Simulation summary

Task: estimate the GGA-PBEsol result for Mg$_{2}$HgZnS$_{4}$ (No. 8).
Answer: unit-cell volume 357.7 Å³, number of formula units Z 2 and volume per atom 22.36 Å³

Q: What does GGA-PBEsol give for FeRu$_{3}$Al$_{12}$ (No. 38)?
A: The cell volume is 533.5 Å³ and the number of atoms in the cell is 32.

Task: estimate the HSE06 result for Fe2P-type Pt$_{2}$Ge (No. 189).
Answer: conventional cell volume 137.6 Å³ and number of formula units Z 3

Task: estimate the r²SCAN result for Ti$_{3}$Ni$_{2}$Si$_{3}$ (No. 63).
Answer: unit cell volume (Z = 4) 433.0 Å³

Q: What does r2SCAN+rVV10 give for Na9RhSi6O18 (R3)?
A: The volume of the unit cell (hexagonal axes, 102 atoms) is 1166 Å³.

Task: estimate the r2SCAN+SOC result for W2Nb2GeSi7 (P4mm).
Answer: cell volume 170.3 Å³ and number of formula units Z 1

Q: What does PET-OMAD-S (machine-learned potential) give for Pd$_{6}$BBi$_{2}$ (No. 225)?
A: The unit cell volume (Z = 4) is 583.1 Å³.

Task: estimate the r²SCAN result for BiScS$_{3}$ (No. 11) (remark: doubtful: two programs disagree under PBEsol).
Answer: volume of the conventional unit cell (10 atoms) 258.4 Å³ and volume per atom 25.84 Å³

Task: estimate the GGA-PBE result for AgFeAs (No. 129).
Answer: volume of the unit cell 93.61 Å³ and number of atoms in the cell 6

Q: What does HSE06 give for Ag$_{3}$Hg$_{2}$In$_{3}$Te$_{2}$Se$_{6}$ (No. 1)?
A: The unit-cell volume is 479.5 Å³ and the number of formula units Z is 1.

Q: What does r²SCAN give for BaZnSn$_{3}$ (No. 107)?
A: The unit cell volume is 286.9 Å³ and the number of atoms in the cell is 10.

Task: estimate the r²SCAN result for Pb$_{7}$Se$_{5}$Te$_{2}$ (No. 166).
Answer: unit cell volume (hexagonal axes) 1299 Å³ and number of atoms in the cell 42

Q: What does rMS-RPBEl give for B$_{2}$Al$_{3}$N$_{4}$P (No. 119)?
A: The volume of the conventional unit cell is 199.4 Å³ and the number of formula units Z is 2.

Q: What does r²SCAN give for CsBiRe$_{2}$O$_{8}$ (No. 164)?
A: The volume of the conventional unit cell is 263.0 Å³, the number of atoms in the cell is 12 and the volume per atom is 21.92 Å³.

Task: estimate the HSE06 result for CdZnSn$_{2}$Sb$_{4}$ (No. 82).
Answer: conventional cell volume 532.3 Å³, number of formula units Z 2 and volume per atom 33.27 Å³

Q: What does r²SCAN give for ZnGe$_{8}$S (No. 44)?
A: The conventional cell volume (Z = 6) is 1337 Å³.